Computed values

## (11-20) Y2CuAl3 surface (space group P3m1), 8.9 Å slab
DFT (r2SCAN) results
surface energy γ: 1.45 J/m^2

## Bi2NiCoO6 (space group P21/c)
DFT (r2SCAN) results
magnetic moment per atom: 0.12 μB/atom

## Cs4Rb3AgF8 (space group C2/m)
r2SCAN + spin-orbit coupling results
E_g (r2SCAN+SOC): 3.65 eV

## Ti6Al2N (space group Fm-3m)
MS-PBEl results
mean atomic volume: 15.3 Å^3/atom

## (001) Mn3FeB4 surface (space group Pm), Fe termination above B
DFT (r2SCAN) results
work function: 3.62 eV

## GdV2O4 (space group Pnma)
DFT (r2SCAN) results
largest atomic magnetic moment: 6.83 μ_B
μ_0M_s: 0.00 T
min(E_non-FM) − E_FM: -55 meV per magnetic atom

## ordered YAs0.5P0.5 (space group P4/mmm)
DFT (r2SCAN) results
V_zz(As): -0.13 ×10²¹ V/m²
As quadrupolar asymmetry parameter η_Q: 0.00
magnitude of C_Q(As): 0.965 MHz
highest-frequency As NQR line: 0.483 MHz
V_zz(P): 0.05 ×10²¹ V/m²
P quadrupolar asymmetry parameter η_Q: 0.00

## La6InGa (space group P4/mmm)
DFT (r2SCAN) results
mass per unit volume: 6.72 g cm⁻³

## Ir2RhSe8 (space group P-1)
hybrid DFT (HSE06) results
density of states within about 0.4 eV of the Fermi energy: 0.299 states/eV per atom

## BiMgS2Br (space group C2/m)
r2SCAN + spin-orbit coupling results
E_g (r2SCAN+SOC): 2.12 eV

## BaAl4S7 (space group Pmn21), Ba vacancy (V_Ba)
r2SCAN with HSE06 band edges results
remark: further charges may be stable
transition level ε(-1/+2) measured from the VBM: 0.74 eV
transition level ε(-1/+2) measured down from the CBM: 3.41 eV
transition level ε(-2/-1) measured from the VBM: 1.29 eV
transition level ε(-2/-1) measured down from the CBM: 2.87 eV

## NaTl2MoF6 (space group Fm-3m)
r2SCAN+U results
average spin moment per Mo atom including induced moments: 3 μ_B